Hf₄SiC₂ [Cmcm, orthorhombic]; r²SCAN; shear modulus G: 116 GPa; Young's modulus: 288 GPa